First-principles data

WNa3KO5 in C2/m, no. 12 | r2SCAN + SOC | SOC-induced valence-band spin splitting: 0.00 meV | spin-splitting coefficient αVB: 0.00 eV Å | conduction-electron spin splitting: 0.00 meV | CB spin-splitting coefficient α: 0.00 eV Å
Zn2MgO3 in Immm, no. 71 | r2SCAN + SOC | SOC-induced valence-band spin splitting: 0.00 meV | spin-splitting coefficient αVB: 0.00 eV Å | conduction-electron spin splitting: 0.00 meV | CB spin-splitting coefficient α: 0.00 eV Å
10H-ZnS in P63mc | r2SCAN + SOC | SOC-induced valence-band spin splitting: 0.00 meV | conduction-electron spin splitting: 0.00 meV
Tl5AsBr8 in F-43m, no. 216 | r2SCAN + SOC | SOC-induced valence-band spin splitting: 0.00 meV | conduction-electron spin splitting: 7 meV | CB spin-splitting coefficient α: 0.09 eV Å
orthorhombic MgLiN | r2SCAN + SOC | SOC-induced valence-band spin splitting: 0.00 meV | spin-splitting coefficient αVB: 0.00 eV Å | conduction-electron spin splitting: 0.00 meV | CB spin-splitting coefficient α: 0.00 eV Å
Y2Cs2Te3Se in P3m1, no. 156 | r2SCAN + SOC | SOC-induced valence-band spin splitting: 0.00 meV | conduction-electron spin splitting: 0.00 meV
ZrAg2Sr2S5 in C2/m, no. 12 | r2SCAN + SOC | SOC-induced valence-band spin splitting: 0.00 meV | spin-splitting coefficient αVB: 0.00 eV Å | conduction-electron spin splitting: 0.00 meV | CB spin-splitting coefficient α: 0.00 eV Å
C18H20N2 in P21/c, no. 14 | r2SCAN + SOC | SOC-induced valence-band spin splitting: 0.00 meV | spin-splitting coefficient αVB: 0.00 eV Å | conduction-electron spin splitting: 0.00 meV | CB spin-splitting coefficient α: 0.00 eV Å
C11H12O4 in P-1, no. 2 | r2SCAN + SOC | SOC-induced valence-band spin splitting: 0.00 meV | spin-splitting coefficient αVB: 0.00 eV Å | conduction-electron spin splitting: 0.00 meV | CB spin-splitting coefficient α: 0.00 eV Å
Cs3Ce2AgS6 in C2/m | r2SCAN + SOC | SOC-induced valence-band spin splitting: 0.00 meV | spin-splitting coefficient αVB: 0.00 eV Å | conduction-electron spin splitting: 0.00 meV | CB spin-splitting coefficient α: 0.00 eV Å
AlCa3Na3Sb4 in P63mc, no. 186 | r2SCAN + SOC | SOC-induced valence-band spin splitting: 0.00 meV | spin-splitting coefficient αVB: 0.06 eV Å | conduction-electron spin splitting: 0.00 meV | CB spin-splitting coefficient α: 0.07 eV Å
C9H14O3 in P-1, no. 2 | r2SCAN + SOC | SOC-induced valence-band spin splitting: 0.00 meV | spin-splitting coefficient αVB: 0.00 eV Å | conduction-electron spin splitting: 0.00 meV | CB spin-splitting coefficient α: 0.00 eV Å
BaSr2Ge3O9 in P-1 | r2SCAN + SOC | SOC-induced valence-band spin splitting: 0.00 meV | spin-splitting coefficient αVB: 0.00 eV Å | conduction-electron spin splitting: 0.00 meV | CB spin-splitting coefficient α: 0.00 eV Å
C18H20Cd2N10O12 in P-1, no. 2 | r2SCAN + SOC | SOC-induced valence-band spin splitting: 0.00 meV | spin-splitting coefficient αVB: 0.00 eV Å | conduction-electron spin splitting: 0.00 meV | CB spin-splitting coefficient α: 0.00 eV Å
PtSe2F in P-1, no. 2 | r2SCAN + SOC | SOC-induced valence-band spin splitting: 0.00 meV | spin-splitting coefficient αVB: 0.00 eV Å | conduction-electron spin splitting: 0.00 meV | CB spin-splitting coefficient α: 0.00 eV Å
NbRbOCl4 in C2, no. 5 | r2SCAN + SOC | SOC-induced valence-band spin splitting: 8 meV | conduction-electron spin splitting: 0.00 meV
Fr2SrNb2O7 in C2/m | r2SCAN + SOC | SOC-induced valence-band spin splitting: 0.00 meV | spin-splitting coefficient αVB: 0.00 eV Å | conduction-electron spin splitting: 0.00 meV | CB spin-splitting coefficient α: 0.00 eV Å
Tl2PtBr2Cl4 in I4/mmm | r2SCAN + SOC | SOC-induced valence-band spin splitting: 0.00 meV | spin-splitting coefficient αVB: 0.00 eV Å | conduction-electron spin splitting: 0.00 meV | CB spin-splitting coefficient α: 0.00 eV Å
Tc2O7 in Pbca, no. 61 | r2SCAN + SOC | SOC-induced valence-band spin splitting: 0.00 meV | spin-splitting coefficient αVB: 0.00 eV Å | conduction-electron spin splitting: 0.00 meV | CB spin-splitting coefficient α: 0.00 eV Å
VBiCa2O6 in Cmc21, no. 36 | r2SCAN + SOC | SOC-induced valence-band spin splitting: 3 meV | conduction-electron spin splitting: 66 meV
Pd2YF11 in I4/mcm, no. 140 | r2SCAN + SOC | SOC-induced valence-band spin splitting: 0.00 meV | spin-splitting coefficient αVB: 0.00 eV Å | conduction-electron spin splitting: 0.00 meV | CB spin-splitting coefficient α: 0.00 eV Å
C13H9NO2 in P21, no. 4 | r2SCAN + SOC | SOC-induced valence-band spin splitting: 0.00 meV | conduction-electron spin splitting: 0.00 meV
Na3POSe3 in Cmc21 | r2SCAN + SOC | SOC-induced valence-band spin splitting: 0.00 meV | spin-splitting coefficient αVB: 0.08 eV Å | conduction-electron spin splitting: 0.00 meV | CB spin-splitting coefficient α: 0.07 eV Å
Ag2RbF7 in C2/c, no. 15 | r2SCAN + SOC | SOC-induced valence-band spin splitting: 0.00 meV | spin-splitting coefficient αVB: 0.00 eV Å | conduction-electron spin splitting: 0.00 meV | CB spin-splitting coefficient α: 0.00 eV Å
Sn2SiSe4 in P21/c, no. 14 | r2SCAN + SOC | SOC-induced valence-band spin splitting: 0.00 meV | spin-splitting coefficient αVB: 0.00 eV Å | conduction-electron spin splitting: 0.00 meV | CB spin-splitting coefficient α: 0.00 eV Å
CaSe2O5 in Pbca, no. 61 | r2SCAN + SOC | SOC-induced valence-band spin splitting: 0.00 meV | spin-splitting coefficient αVB: 0.00 eV Å | conduction-electron spin splitting: 0.00 meV | CB spin-splitting coefficient α: 0.00 eV Å
NaLiCO3 in P-62m | r2SCAN + SOC | SOC-induced valence-band spin splitting: 0.00 meV | conduction-electron spin splitting: 0.00 meV
PbB2O3F2 in P31m, no. 157 | r2SCAN + SOC | SOC-induced valence-band spin splitting: 0.00 meV | conduction-electron spin splitting: 10 meV | CB spin-splitting coefficient α: 0.16 eV Å
C4H7CdN3O6S in P-1, no. 2 | r2SCAN + SOC | SOC-induced valence-band spin splitting: 0.00 meV | spin-splitting coefficient αVB: 0.00 eV Å | conduction-electron spin splitting: 0.00 meV | CB spin-splitting coefficient α: 0.00 eV Å
MgNa6S4 in P63mc, no. 186 | r2SCAN + SOC | SOC-induced valence-band spin splitting: 0.00 meV | conduction-electron spin splitting: 0.00 meV
ScCaF5 in C2/c, no. 15 | r2SCAN + SOC | SOC-induced valence-band spin splitting: 0.00 meV | spin-splitting coefficient αVB: 0.00 eV Å | conduction-electron spin splitting: 0.00 meV | CB spin-splitting coefficient α: 0.00 eV Å
ZrLiNaSe3 in P21/m, no. 11 | r2SCAN + SOC | SOC-induced valence-band spin splitting: 0.00 meV | spin-splitting coefficient αVB: 0.00 eV Å | conduction-electron spin splitting: 0.00 meV | CB spin-splitting coefficient α: 0.00 eV Å